Computed values

intermetallic Cu4AgAl (C2/m) by r2SCAN → unit cell volume (12 atoms) 154.8 Å³
zircon-type lutetium(III) phosphate (I41/amd) by PBE → unit-cell volume (24 atoms) 282.9 Å³, volume per atom 11.79 Å³
VW3S4Se4 (Imm2) by GFN1-xTB (tight binding) → volume of the conventional unit cell 410.1 Å³, number of atoms in the cell 24
Al5N3As2 (R3m) by PBEsol (remark: doubtful: this method may have relaxed the cell to another structure than the given one) → cell volume (hexagonal axes) 423.7 Å³, number of formula units Z 3
intermetallic Li9Al4 (C2/m) by PBEsol → cell volume V 430.1 Å³, number of formula units Z 2
antifluorite disodium selenide by PET-OMat-S (machine-learned potential) → volume of the conventional unit cell (Z = 4) 322.1 Å³
Pb3S2Se (C2/c) by r2SCAN → unit-cell volume 662.3 Å³, number of atoms in the cell 24
Mg2ZnCdTe4 (magnesium zinc cadmium telluride) (Pm) by r2SCAN → cell volume V 262.6 Å³, number of formula units Z 1, volume per atom 32.82 Å³
Rb2KFe3O6 (rubidium potassium iron oxide) (P-1) by PBE+U → volume of the conventional unit cell (Z = 2) 427.0 Å³
GaAlNAs (P3m1) by PBEsol → unit cell volume 64.20 Å³, number of atoms in the cell 4
SiSn (R-3m) by r2SCAN → unit cell volume (hexagonal axes) 325.3 Å³, number of formula units Z 6, volume per atom 27.11 Å³
Ca3Ru4Ge4 (calcium ruthenium germanide) (I-43m) by r2SCAN → unit cell volume 431.9 Å³, number of atoms in the cell 22